With r2SCAN, we obtain for Ag4In2Al (Cm, no. 8) an Al-site Vzz of -1.85 ×10²¹ V/m², a ηQ(Al) of 0.06, an Al NQCC (absolute value) of 6.56 MHz and a position of the highest-frequency peak in the aluminum NQR spectrum of 1.97 MHz.